When SrRuF5 [C2/c] is calculated with r2SCAN, the heat of formation is -2.9 eV per atom.